SiGe in No. 95 / PET-OMAD-S (machine-learned potential) / volume of the unit cell 169.9 Å³ / number of formula units Z 4
perovskite KNiF3 in Pm-3m / DFT-r2SCAN / volume of the unit cell (Z = 1) 64.40 Å³
BaMg₂S₃ in No. 71 / DFT-HSE06 / volume of the unit cell (Z = 2) 276.4 Å³
HfVO₄ in No. 166 / DFT-PBEsol / volume of the unit cell (hexagonal axes) 173.4 Å³ / number of atoms in the cell 18 / volume per atom 9.634 Å³